First-principles data

DFT (r2SCAN) run on TbFe5P3 (space group Pnma) finished: largest spin moment within a sphere without 4f moments = 2.91 μB, mean spin splitting in the top 1 eV of filled states = 0.023 eV, mean spin splitting in the bottom 1 eV of empty states = 0.015 eV, best other order less best altermagnet = 26 meV per magnetic atom
DFT (r2SCAN) run on Sm2Mn3Sb4S12 (space group P-1) finished: largest spin moment within a sphere without 4f moments = 4.24 μB
DFT (r2SCAN) run on intermetallic TbCo2In (space group Pmma) finished: largest spin moment within a sphere without 4f moments = 1.91 μB, best other order less best altermagnet = -232 meV per magnetic atom